{"formula": "Ti4Li6Te9", "sg": "P-3m1, trigonal", "xc": "DFT (r2SCAN)", "unit cell volume [Å³]": 981.9, "number of atoms in the cell": 38}
{"formula": "Zn3Sc", "sg": "Cmcm, orthorhombic", "xc": "DFT (r2SCAN)", "unit cell volume (Z = 4) [Å³]": 258.4}
{"formula": "GeSi2O6", "sg": "I-42d", "xc": "DFT-PBE", "unit cell volume (36 atoms) [Å³]": 566.3}
{"formula": "Al4Ga5Pd2Th3", "sg": "Immm, orthorhombic", "xc": "DFT (r2SCAN)", "unit cell volume (Z = 2) [Å³]": 546.6}
{"formula": "CaBa2SiO5", "sg": "P-42m, tetragonal", "xc": "MACE-MPA-0 (machine-learned potential)", "unit cell volume (9 atoms) [Å³]": 156.8}
{"formula": "ZnBaGe", "sg": "P-6m2, hexagonal", "xc": "DFT (r2SCAN)", "unit cell volume [Å³]": 82.47, "number of formula units Z": 1}
{"formula": "CrRh", "sg": "Cmmm", "xc": "DFT-PBEsol", "unit cell volume (8 atoms) [Å³]": 99.71}
{"formula": "InIrSr3", "sg": "Pmmn, orthorhombic", "xc": "DFT (r2SCAN)", "unit cell volume (Z = 2) [Å³]": 357.2}